r2SCAN with HSE06 band edges predicts that S vacancy in Zn2SeS [P-4m2] (in the growth that favours it most) (remark: further charges may be stable) has a formation energy with Fermi level in mid gap of 1.91 eV. r2SCAN+rVV10 with HSE06 band edges gives Cu vacancy in Cu3Ga3Te4Se2 [C2] (site 4c at 0.04 0 0.29, in the growth that favours it most) a formation energy with Fermi level in mid gap of -0.28 eV. r2SCAN with HSE06 band edges predicts that a Se vacancy (V_Se) in defect chalcopyrite HgAl₂Se₄ (growth conditions most conducive to defect formation) has a formation energy with Fermi level in mid gap of 1.69 eV. r2SCAN+rVV10 with HSE06 band edges gives an Ag antisite on the In site (Ag_In) in Ag₂InAlSe₄ [I4̄, tetragonal] (growth conditions most conducive to defect formation) (remark: further charges may be stable) a formation energy with Fermi level in mid gap of 1.02 eV. r2SCAN+rVV10 with HSE06 band edges gives Cl at the Se position (Cl_Se) in RbAgSe₄ [P2₁2₁2₁, orthorhombic] (Wyckoff site 4a, (x, y, z) = (0.19, 0.86, 0.1), atomic chemical potentials minimizing the defect formation energy) a formation energy with Fermi level in mid gap of 1.37 eV. r2SCAN+rVV10 with HSE06 band edges gives H at an interstitial site (Hᵢ) in InGa₂As₃ [Cc, monoclinic] (growth conditions most conducive to defect formation) a formation energy with Fermi level in mid gap of 1.84 eV. r2SCAN with HSE06 band edges predicts that F at the O position (F_O) in tetragonal yttrium phosphate (growth conditions most conducive to defect formation) has a formation energy with Fermi level in mid gap of 1.44 eV. r2SCAN with HSE06 band edges predicts that F at the O position (F_O) in clinopyroxene magnesium metagermanate [C2/c, monoclinic] (Wyckoff site 8f, x = 0.12, y = 0.26, z = 0.12, optimal growth conditions for forming this defect) has a formation energy with Fermi level in mid gap of 0.44 eV. r2SCAN with HSE06 band edges gives F at the O position (F_O) in ZnZrNb₂O₈ [P2, monoclinic] (Wyckoff position 2e (0.28, 0.8, 0.81), at the chemical potential limit most favorable to the defect) a formation energy with Fermi level in mid gap of -1.08 eV. r2SCAN with HSE06 band edges gives S on P's site in SrSi7P10 [P1] (site 1a at 0.55 0.16 0.91, in the growth that favours it most) a formation energy with Fermi level in mid gap of 0.46 eV. r2SCAN with HSE06 band edges predicts that N at the P position (N_P) in marcasite-type ruthenium diphosphide (growth conditions most conducive to defect formation) (remark: further charges may be stable) has a formation energy with Fermi level in mid gap of 2.66 eV. r2SCAN with HSE06 band edges gives H at an interstitial site (Hᵢ) in zircon-type yttrium orthovanadate (growth conditions most conducive to defect formation) a formation energy with Fermi level in mid gap of 0.17 eV. r2SCAN with HSE06 band edges predicts that Tb at the Mg position (Tb_Mg) in beta-magnesium sulfate (growth conditions most conducive to defect formation) has a formation energy with Fermi level in mid gap of 1.53 eV. r2SCAN+rVV10 with HSE06 band edges predicts that a Sn vacancy (V_Sn) in Ag₂SnTeSe₂ [Cmc2₁, orthorhombic] (growth conditions most conducive to defect formation) has a formation energy with Fermi level in mid gap of 1.26 eV. r2SCAN+rVV10 with HSE06 band edges predicts that N at the As position (N_As) in Ge₂SiAs₃ [C2/m, monoclinic] (4i, frac. coords. 0.34 0 0.33, growth conditions minimizing the defect's E_form) has a formation energy with Fermi level in mid gap of 2.42 eV. r2SCAN with HSE06 band edges gives interstitial Ga in InGa3N4 [Cm] (in equilibrium with the phases into which the crystal would decompose) (remark: further charges may be stable) a formation energy with Fermi level in mid gap of 4.62 eV. r2SCAN with HSE06 band edges gives a Zn vacancy (V_Zn) in ordered Cd₀.₇₅Zn₀.₂₅S [P4̄3m, cubic] (growth conditions most conducive to defect formation) (remark: further charges may be stable) a formation energy with Fermi level in mid gap of 2.18 eV. r2SCAN+rVV10 with HSE06 band edges predicts that F at the Te position (F_Te) in Nb₂SiTe₄ [P2₁/c, monoclinic] (Wyckoff position 4e (0.38, 0.52, 0.62), at the chemical potential limit most favorable to the defect) has a formation energy with Fermi level in mid gap of 2.40 eV. r2SCAN with HSE06 band edges gives a P antisite on the As site (P_As) in ZnSiAsP [I2₁2₁2₁, orthorhombic] (growth conditions most conducive to defect formation) a formation energy with Fermi level in mid gap of -0.05 eV. r2SCAN with HSE06 band edges predicts that Zr at the La position (Zr_La) in orthorhombic lanthanum indate (growth conditions most conducive to defect formation) (remark: further charges may be stable) has a formation energy with Fermi level in mid gap of 0.76 eV. r2SCAN with HSE06 band edges gives interstitial O (Oᵢ) in barium aluminum niobate [Fm3̄m, cubic] (growth conditions most conducive to defect formation) a formation energy with Fermi level in mid gap of 3.38 eV. r2SCAN with HSE06 band edges predicts that N at the O position (N_O) in orthorhombic Sr₂ScGaO₅ (Wyckoff site 4b, x = 0.25, y = 0.66, z = 0.34, growth conditions minimizing the defect formation energy) has a formation energy with Fermi level in mid gap of 1.45 eV. r2SCAN with HSE06 band edges gives Be at the B position (Be_B) in BaSb₂B₂O₇ [R32, rhombohedral] (growth conditions most conducive to defect formation) (remark: further charges may be stable) a formation energy with Fermi level in mid gap of 1.01 eV. r2SCAN with HSE06 band edges predicts that Ag vacancy in Ag2BeSiSe4 [I-4] (site 2c at 0 0.5 0.25, in the growth that favours it most) has a formation energy with Fermi level in mid gap of -0.22 eV. r2SCAN with HSE06 band edges gives a Ca vacancy (V_Ca) in Ca₄PdN₂ [Cmcm, orthorhombic] (Wyckoff site 8f, x = 0, y = 0.26, z = 0.6, optimal growth conditions for forming this defect) (remark: further charges may be stable) a formation energy with Fermi level in mid gap of 2.02 eV. r2SCAN+rVV10 with HSE06 band edges predicts that Te vacancy in Ag2SiTe3 [Cc] (site 4a at 0.39 0.42 0.11, in the growth that favours it most) has a formation energy with Fermi level in mid gap of 1.11 eV. r2SCAN+rVV10 with HSE06 band edges gives S on F's site in AgC6F5 [Cmcm] (site 8g at 0.24 0.4 0.25, in the growth that favours it most) a formation energy with Fermi level in mid gap of 0.82 eV. r2SCAN with HSE06 band edges predicts that La at the Sr position (La_Sr) in STO [P4mm, tetragonal] (growth conditions most conducive to defect formation) (remark: By its imaginary polar vibration the perfect crystal would distort at 0 K, and these numbers are for the undistorted form) has a formation energy with Fermi level in mid gap of -1.47 eV. r2SCAN with HSE06 band edges gives Li at an interstitial site (Liᵢ) in 27R-silicon carbide [R3m, rhombohedral] (growth conditions most conducive to defect formation) a formation energy with Fermi level in mid gap of 1.34 eV. r2SCAN+rVV10 with HSE06 band edges gives As on Te's site in Al2Te5 [C2/m] (site 4i at 0.41 0 0.12, in the growth that favours it most) a formation energy with Fermi level in mid gap of 0.42 eV. r2SCAN with HSE06 band edges predicts that Co on Mg's site in antifluorite Mg2Ge [Fm-3m] (in the growth that favours it most) has a formation energy with Fermi level in mid gap of 1.47 eV. r2SCAN with HSE06 band edges gives an O vacancy (V_O) in BaGeTeO₆ [P6̄c2, hexagonal] (growth conditions most conducive to defect formation) (remark: further charges may be stable) a formation energy with Fermi level in mid gap of 1.51 eV.